DFT results

DFT (r2SCAN) gives intermetallic FePd₂(001) [I4/mmm] (terminated by Pd over Fe) a tensile surface stress τ averaged over in-plane directions of 1.3 N/m.
r2SCAN+rVV10 gives the (110) surface of Cd2TeS [I-42d] (ending in Cd over TeS) a tensile surface stress τ averaged over in-plane directions of 0.2 N/m.
DFT (r2SCAN) gives a (100) slab of hafnium titanium carbide (Hf₂Ti₂C₃) [C2/m] (terminated by a half-occupied layer of C over Hf) a tensile surface stress τ averaged over in-plane directions of 0.1 N/m.
DFT (r2SCAN) predicts that Sc₄Se₃S₂(001) [C2/m] (terminated by S over Sc) has a tensile surface stress τ averaged over in-plane directions of 0.3 N/m.